HfAl3 on 3C-SiC(110) by r2SCAN -> interfacial energy γ 2.30 J/m^2
MgCu<sub>2</sub>/diamond(001) Schottky junction by r2SCAN -> interfacial energy γ 3.67 J/m^2
TaSi2 on Si(001), with segregated C by r2SCAN -> interfacial energy γ 1.66 J/m^2
Er<sub>3</sub>Si<sub>5</sub>/Si(001) Schottky junction, with As segregated at the interface by r2SCAN -> interfacial energy γ 0.75 J/m^2
Nb<sub>4</sub>N<sub>5</sub>/ZnO(0001) Schottky junction by r2SCAN -> interfacial energy γ -1.05 J/m^2
K/InGaAs<sub>2</sub>(001) Schottky junction by r2SCAN -> interfacial energy γ -0.424 J/m^2
Er<sub>3</sub>Si<sub>5</sub>/GaP(110) Schottky junction by r2SCAN -> interfacial energy γ -0.17 J/m^2
TiN on GaN(10-10) by r2SCAN -> interfacial energy γ 1.83 J/m^2